Calculated properties

- vanadium selenide V3Se4 (space group C2/m), Se 3d core level, reference: 2H-NbSe2, in space group 194: r2SCAN binding energy from the Fermi level 53.83 eV, binding energy shift 0.73 eV, initial state part of the shift 0.48 eV, screening part of the shift 0.25 eV
- Ag6GeO8S (space group I41/amd), Ge 3d core level, reference: germanium, in space group 227: r2SCAN binding energy from the Fermi level 29.41 eV, binding energy shift 0.05 eV, initial state part of the shift -0.45 eV, screening part of the shift 0.50 eV